| formula | symmetry | system | theory | remark | result |
|---|---|---|---|---|---|
| triclinic Ag2Rh2Ba7 | P-1 | - | r2SCAN | - | stiffness coefficient c24 1.8 GPa; stiffness coefficient c25 -1.6 GPa; stiffness coefficient c26 0.1 GPa; stiffness coefficient c34 -0.8 GPa; stiffness coefficient c35 1.3 GPa; stiffness coefficient c36 1.4 GPa |
| trigonal Nb3TeCl7 | P-3m1 | n-type conduction | r2SCAN+SOC | The undoped crystal's own electrons and holes change the coefficient by 10 μV/K or more up to 10¹⁸ per cm³ at 600 K and up to 10¹⁹ at 900 K, and the second set's often at heavier doping and lower temperature too. Those values hang on the gap, and on giving electrons and holes the same relaxation time. r2SCAN usually makes a gap too narrow. HSE06 gives these bands a gap of 1.57 eV; The electrons are so heavy that they may hop rather than move in bands, which the calculation assumes | thermoelectric power at 300 K and a carrier density of 1e+18 cm⁻³ -746 μV/K; thermoelectric power at 300 K and a carrier density of 1e+19 cm⁻³ -548 μV/K; thermoelectric power at 300 K and a carrier density of 1e+20 cm⁻³ -350 μV/K; thermoelectric power at 300 K and a carrier density of 1e+21 cm⁻³ -154 μV/K |
| tetragonal GaRh2Nb2Sb | I-42d | - | HSE06+SOC | - | intrinsic conductivity per unit relaxation time (σ/τ) at T = 600 K 0.00096 ×10¹⁸ per Ω m s; intrinsic conductivity per unit relaxation time (σ/τ) at T = 900 K 0.035 ×10¹⁸ per Ω m s |
| Mg2Mo3O8 | P63mc | - | r2SCAN+U | - | mass-specific heat capacity at 300 K 0.504 J/g·K |
| KNaTeBr6 | P312 | - | r2SCAN+SOC | - | spin splitting of the valence band 42 meV; valence-band spin-splitting coefficient α 0.18 eV Å; conduction-band spin splitting Δc 210 meV |
| hexagonal OsTiP | P-62m | - | r2SCAN | - | density 10.8 g/cm3 |
| Ta3Sb | P4/mmm | - | r2SCAN | - | free-carrier plasma energy without interband screening 4.31 eV; lowest bare plasma energy over all polarisations 4.25 eV; lowest plasmon energy 20.56 eV; solar absorptance αs (opaque) 42 %; daylight transmission at 10 nm thickness 19 %; hyperbolic bandwidth 0.00 eV |
| triclinic C10H2F4O2Se | P-1 | - | PBEsol+D3(BJ) | - | electron effective mass m* 1.18 m_0 |
| Y2WCrSi2C | Cm | - | r2SCAN | metallic, and in good metals electrons carry most of the heat | B/G ratio 1.57; longitudinal wave speed cL 6.03 km/s; transverse wave speed cT 3.54 km/s; vm 3.92 km/s; ΘD 455 K; κL,min 1.1 W/m-K |
| KNbO3/K0.5Na0.5NbO3 on KNbO3(001) | - | - | a dielectric-dependent hybrid+SOC | this method failed a lab check: barrier for electrons | conduction band offset Ec(K0.5Na0.5NbO3) − Ec(KNbO3) 0.095 eV |
| Ag2MgSiS4 | I-4 | Mg on Si's site, in the growth that favours it most | r2SCAN with HSE06 band edges | - | formation energy at the VBM for charge state +2 3.04 eV; formation energy at the VBM for charge state +1 2.64 eV; formation energy at the VBM for charge state 0 2.30 eV; formation energy at the VBM for charge state -1 3.19 eV; formation energy at the VBM for charge state -2 4.59 eV |
| CaMg5As4 | P-3m1 | - | r2SCAN+rVV10 | - | DFT (r2SCAN+rVV10) work of adhesion to the magnesium (0001) surface 0.64 J/m2; excess energy per unit area of the interface with magnesium (0001) at the r²SCAN+rVV10 level 0.77 J/m2; r2SCAN+rVV10 wetting ratio with Mg(0001) 0.451 |
| rhombohedral VTiO3 | R-3 | - | HSE06 | - | maximum absolute local magnetic moment on V (atomic-sphere integration) 2.08 Bohr magnetons |
| monoclinic bismuth tetroxide (BiO2) | C2/c | - | r2SCAN+rVV10 | - | maximum acousto-optic figure of merit M2 for longitudinal waves 25.21 10⁻¹⁵ s³/kg; max. Brillouin FOM (n⁷p²/ρv) 372 10⁻⁹ m² s/kg; mean refractive index change per unit pressure 2.61 10⁻³ per GPa; max. stress optical coefficient (SOC) 22.86 per TPa |
| hexagonal-diamond Ge | P63/mmc | - | PBEsol | - | lowest ω_opt(Γ) (< 0 if imaginary) 50.28 1/cm |
| Mg2Zn4Sb3As | Cm | - | LDA | - | DOS within ~0.4 eV of EF 0.187 states/eV per atom |